When orthorhombic ZnSiAsP (space group I212121, orthorhombic) is calculated with a photovoltaic cell's simulation (drift-diffusion, with HSE06's gap and AMSET on r2SCAN's bands), the optical-to-electrical conversion efficiency under 520 nm laser irradiation is 9.6 %, the FF (laser, λ = 520 nm) is 72 %, the Isc per watt of incident laser power at 520 nm is 118 mA/W and the open-circuit voltage under 520 nm laser illumination is 1.14 V. We ran a photovoltaic cell's simulation (drift-diffusion, with HSE06's gap and AMSET on r2SCAN's bands) on Ga4SnSb2Te (space group I-42m) and found that its optical-to-electrical conversion efficiency under 520 nm laser irradiation is 10.3 %, its FF (laser, λ = 520 nm) is 67 %, its Isc per watt of incident laser power at 520 nm is 419 mA/W and its open-circuit voltage under 520 nm laser illumination is 0.37 V.